{"formula": "CdCl2-type NiCl2", "sg": "R-3m", "experimental value": "Néel temperature 50 K (hexagonal magnetic-ion lattice)", "xc": "r²SCAN+U+rVV10 fit to orders, Monte Carlo", "Néel point from a spin-model fit to magnetic orders [K]": 39}